First-principles data

TaCuGe (Pnma) by r²SCAN → net magnetic moment 0.00 μB per formula unit
TiCo2PtAl2 (Amm2) by r²SCAN (remark: another spin order may be lower) → net moment 1.86 μB/formula unit
marshite (CuI) by HSE06+D3 → total magnetic moment 0.00 μB/formula unit
B2 YCu by r²SCAN → total magnetic moment per formula unit 0.00 μB
C14H16CuN8O10 (P-1) by r2SCAN+rVV10 → total spin moment 1.00 μB per formula unit
Mg4V6WO16 (I-43m) by PBE+U (remark: another spin order may be lower) → total magnetization per formula unit 11.99 Bohr magnetons
Nb2Co3Ni3 (C222) by LDA (remark: another spin order may be lower) → net magnetic moment 1.37 μB/formula unit
Hf3Mo2Ge3 (P63/mcm) by r²SCAN → net moment 0.00 μB/formula unit
CuMn2Cl6 (C2/m) by r2SCAN+U → total magnetic moment 9.0 μB per formula unit
K15N16O16ClF32 (Cm) by r2SCANh → magnetic moment 0.00 μB/formula unit
Pd4InGe (Pnma) by r²SCAN → total magnetic moment per formula unit 0.00 μB
Y2ScNi (Pnma) by PBEsol → total spin moment 0.00 μB per formula unit
LaRh2As (Cmcm) by r2SCAN+rVV10 → magnetic moment 0.00 μB/formula unit
double perovskite Sr2NdBiO6 by r²SCAN (remark: 4f moments left out) → net magnetic moment 0.00 μB per formula unit
Ba24Sr7LaO32 (R3m) by r2SCAN0 → total spin moment 0.00 μB per formula unit
orthorhombic Ga2Se3 (Imm2) by r2SCAN+rVV10 → total spin moment per formula unit 0.00 μB
NeWS2 (P-6m2) by r2SCAN+D4 → total spin moment per formula unit 0.00 μB
Ga2Al2Hf3Sn2O16 (C2/m) by PBEsol → total magnetization per formula unit 0.00 Bohr magnetons
Cs3Cu4Mn(SO4)8 (P1) by r2SCAN+U → total magnetic moment 12.0 μB per formula unit
Zn2SnS4 (I-4) by r²SCAN → total magnetic moment 0.00 μB/formula unit
CON2S2 (P-1) by r2SCAN+D4 → net moment per formula unit 0.00 μB
HfZrVSe6 (R3) by r2SCAN+D3(BJ) (remark: doubtful: the cells may be in different spin or electronic states, so their differences needn't come from the stated change; another spin order may be lower) → total spin moment per formula unit 1.12 μB
Bi2Sb2Te3 (R-3m) by r²SCAN → net moment per formula unit 0.00 μB
KIr4Al3As (P4/nmm) by r2SCAN+rVV10 → net magnetic moment 0.00 μB/formula unit